DFT results

compound; symmetry; theory; unit cell volume [Å³]; number of formula units Z
triclinic Al₃InP₂AsSb; P1; r²SCAN; 194.4; 1